| Formula | Space group | Method | Result |
|---|---|---|---|
| MgZrIr | #62 | DFT-r2SCAN | unit cell volume (12 atoms) 217.6 Å³ |
| NbAg | #221 | PET-OMAD-S (machine-learned potential) | unit cell volume (Z = 1) 34.82 Å³ |